First-principles data

1. monoclinic VNb₂TaO₈ (Pm): r²SCAN (remark: another spin order may be lower) total magnetic moment per formula unit 2.93 μB
2. cubic AgCoP (F-43m): WC (remark: another spin order may be lower) total spin moment per formula unit 1.01 μB
3. LiCr2Mo3O12 (P-1): HSE total magnetic moment 0.00 μB/formula unit
4. monoclinic Na₂Ga₂S₃ (C2/m): r²SCAN net moment 0.00 μB/formula unit
5. triclinic TlPuHF₆ (P1): r²SCAN magnetic moment 4.00 μB/formula unit
6. MnFe3PdNi5 (Pmm2): GGA-PBEsol (remark: another spin order may be lower) magnetic moment 13.81 μB/formula unit
7. monoclinic LuPaO₄ (C2/m): SCAN total spin moment 0.00 μB/formula unit
8. Co3Ni3BP2 (P-62m): r²SCAN total spin moment 2.2 μB/formula unit
9. rhombohedral Sm₂Mg₂NiCuBi₄ (R3m): HSE06+D3 (remark: 4f moments left out) net magnetic moment 0.00 μB per formula unit
10. monoclinic YMn₅Al₇ (Cm): r²SCAN net moment 0.00 μB/formula unit
11. orthorhombic CsFeSnS₃ (Fmm2): r²SCAN+rVV10 magnetic moment 0.00 μB per formula unit
12. rhombohedral Sr₂PtGeO₆ (R-3): r²SCAN total spin moment 0.00 μB per formula unit